Calculated properties

Q: What does DFT (PBE) give for BaRu2Sb2 [I4/mmm, #139]?
A: The conventional cell volume is 247.8 Å³ and the number of atoms in the cell is 10.

Q: What does DFT (PBE) give for ordered Zr0.25Hf0.75O2 [C222, #21]?
A: The unit cell volume is 339.2 Å³ and the number of atoms in the cell is 24.

Q: What does DFT (PBE) give for Cd4Mg2S5Te [P3m1, #156]?
A: The conventional cell volume (12 atoms) is 320.2 Å³.

Q: What does WC give for B19 MoRh [Pmma]?
A: The volume of the unit cell (Z = 2) is 57.69 Å³ and the volume per atom is 14.42 Å³.

Task: estimate the optB88-vdW result for ScAu5 [P-62m, #189].
Answer: unit cell volume 110.8 Å³ and number of atoms in the cell 6

Task: estimate the r2SCAN meta-GGA result for K2SrZn2S4 [C2/m, #12].
Answer: unit cell volume (18 atoms) 460.8 Å³

Q: What does r2SCAN meta-GGA give for Ta10VMo [I4/mmm, #139]?
A: The unit cell volume is 418.8 Å³, the number of formula units Z is 2 and the volume per atom is 17.45 Å³.

Q: What does r²SCAN+U give for LiMoF4 [I41md, #109]?
A: The unit cell volume is 289.4 Å³ and the number of atoms in the cell is 24.

Task: estimate the r²SCAN+rVV10 result for Na4SnSe4 [P-421c, #114].
Answer: cell volume V 475.2 Å³ and number of formula units Z 2

Q: What does r2SCAN meta-GGA give for Ga2Al4O9 [P-3c1, #165]?
A: The unit-cell volume (30 atoms) is 266.1 Å³.

Q: What does DFT-LDA give for alpha-KHF2 [I4/mcm]?
A: The volume of the conventional unit cell is 195.8 Å³ and the number of atoms in the cell is 16.

Q: What does rev-vdW-DF2 give for HfTiNb2N4 [P2/m, #10]?
A: The unit cell volume (8 atoms) is 84.92 Å³ and the volume per atom is 10.61 Å³.

Task: estimate the vdW-DF-C09 result for tin (Sn) [P63/mmc, #194].
Answer: conventional cell volume 284.9 Å³ and number of atoms in the cell 8

Task: estimate the r2SCAN meta-GGA result for LuSiS [P4/nmm, #129].
Answer: volume of the conventional unit cell 113.3 Å³, number of formula units Z 2 and volume per atom 18.89 Å³

Q: What does HSE06 hybrid DFT give for TiRuFeGe [F-43m, #216]?
A: The unit cell volume (Z = 4) is 204.4 Å³.

Q: What does PET-MAD-S 1.6 (machine-learned potential) give for Fr2KScCl6 [Fm-3m]?
A: The volume of the conventional unit cell (Z = 4) is 1312 Å³ and the volume per atom is 32.81 Å³.

Task: estimate the r2SCAN meta-GGA result for strontium trisulfide (SrS3) [Aea2, #41].
Answer: volume of the conventional unit cell (Z = 4) 403.2 Å³

Q: What does HSE06 hybrid DFT give for HfOSe [P4/nmm]?
A: The cell volume is 86.63 Å³ and the number of atoms in the cell is 6.

Q: What does PET-OMAD-S (machine-learned potential) give for Ru2Al3 [I4/mmm, #139]?
A: The unit cell volume (10 atoms) is 134.3 Å³.

Q: What does r2SCAN meta-GGA give for Na3CrCl6 [P-31c, #163]?
A: The cell volume V is 481.8 Å³ and the number of formula units Z is 2.

Task: estimate the MACE-MPA-0 (machine-learned potential) result for TiClF [P63/mmc, #194].
Answer: cell volume (6 atoms) 144.0 Å³

Q: What does r2SCAN meta-GGA give for VFe14Al [Cmmm, #65]?
A: The unit cell volume is 381.1 Å³ and the number of atoms in the cell is 32.

Q: What does DFT (PBEsol) give for TiLi3 [Pm-3m, #221]?
A: The unit cell volume is 70.44 Å³, the number of formula units Z is 1 and the volume per atom is 17.61 Å³.

Q: What does r²SCAN+U give for AgV6O15 [P-1, #2]?
A: The cell volume V is 521.8 Å³, the number of formula units Z is 2 and the volume per atom is 11.86 Å³.